Simulation summary

La3Ir2Ga4 [C2/m, No. 12] was studied in r2SCAN, where its absorptive part of the interband relative permittivity at 0.5 eV equals 66, its absorptive part of the interband relative permittivity at 0.75 eV equals 53, its absorptive part of the interband relative permittivity at 1 eV equals 43, its absorptive part of the interband relative permittivity at 1.25 eV equals 32, its absorptive part of the interband relative permittivity at 1.5 eV equals 25 and its absorptive part of the interband relative permittivity at 2 eV equals 13.
Within r2SCAN, NbPt2 [Immm] is found to have an absorptive part of the interband relative permittivity at 3 eV of 26 and an absorptive part of the interband relative permittivity at 5 eV of 11.
Within r2SCAN, BaAg4In2 [I4/mcm, No. 140] is found to have an absorptive part of the interband relative permittivity at 3 eV of 8.3 and an absorptive part of the interband relative permittivity at 5 eV of 3.9.
Within r2SCAN, SrAg2Zn [Pnma, No. 62] is found to have an absorptive part of the interband relative permittivity at 3 eV of 5.4 and an absorptive part of the interband relative permittivity at 5 eV of 3.2.
Sc4Ag3Ga [P4/mmm, No. 123] was studied in r2SCAN, where its absorptive part of the interband relative permittivity at 0.5 eV equals 67, its absorptive part of the interband relative permittivity at 0.75 eV equals 25, its absorptive part of the interband relative permittivity at 1 eV equals 19, its absorptive part of the interband relative permittivity at 1.25 eV equals 17, its absorptive part of the interband relative permittivity at 1.5 eV equals 15 and its absorptive part of the interband relative permittivity at 2 eV equals 10.
ScPt2Ga2 [P2_1/m, No. 11] was studied in r2SCAN, where its absorptive part of the interband relative permittivity at 0.5 eV equals 45, its absorptive part of the interband relative permittivity at 0.75 eV equals 32, its absorptive part of the interband relative permittivity at 1 eV equals 28, its absorptive part of the interband relative permittivity at 1.25 eV equals 21, its absorptive part of the interband relative permittivity at 1.5 eV equals 19 and its absorptive part of the interband relative permittivity at 2 eV equals 16.
Within r2SCAN, Ba2CaB18 [P4/mmm, No. 123] is found to have an absorptive part of the interband relative permittivity at 0.5 eV of 0.01, an absorptive part of the interband relative permittivity at 0.75 eV of 0.01, an absorptive part of the interband relative permittivity at 1 eV of 0.03, an absorptive part of the interband relative permittivity at 1.25 eV of 0.06, an absorptive part of the interband relative permittivity at 1.5 eV of 0.11 and an absorptive part of the interband relative permittivity at 2 eV of 1.3.
Within r2SCAN, CaY2Zn4Si4 [Immm] is found to have an absorptive part of the interband relative permittivity at 0.5 eV of 23, an absorptive part of the interband relative permittivity at 0.75 eV of 22, an absorptive part of the interband relative permittivity at 1 eV of 17, an absorptive part of the interband relative permittivity at 1.25 eV of 19, an absorptive part of the interband relative permittivity at 1.5 eV of 21 and an absorptive part of the interband relative permittivity at 2 eV of 18.
Within r2SCAN, Nb3MoRu [Cmcm] is found to have an absorptive part of the interband relative permittivity at 0.5 eV of 63, an absorptive part of the interband relative permittivity at 0.75 eV of 50, an absorptive part of the interband relative permittivity at 1 eV of 39, an absorptive part of the interband relative permittivity at 1.25 eV of 41, an absorptive part of the interband relative permittivity at 1.5 eV of 48 and an absorptive part of the interband relative permittivity at 2 eV of 40.
Within r2SCAN, Sr2Ca3Ag2 [C2/m, No. 12] is found to have an absorptive part of the interband relative permittivity at 3 eV of 2.1 and an absorptive part of the interband relative permittivity at 5 eV of 2.1.
Within r2SCAN, Ba2Sr3Pd2 [C2/m, No. 12] is found to have an absorptive part of the interband relative permittivity at 3 eV of 6.1 and an absorptive part of the interband relative permittivity at 5 eV of 2.6.
Within r2SCAN, GdRhPt [Imma, No. 74] is found to have an absorptive part of the interband relative permittivity at 0.5 eV of 53, an absorptive part of the interband relative permittivity at 0.75 eV of 36, an absorptive part of the interband relative permittivity at 1 eV of 37, an absorptive part of the interband relative permittivity at 1.25 eV of 38, an absorptive part of the interband relative permittivity at 1.5 eV of 39 and an absorptive part of the interband relative permittivity at 2 eV of 28.